Calculated properties

compound  symmetry  theory  states at the Fermi level per eV per atom of its element (Hf 5d)  states at the Fermi level per eV per atom of its element (Au 5d)  states at the Fermi level per eV per atom of its element (C 2p)
AuHf3C  Cmcm, #63  r2SCAN  0.57  0.10  0.060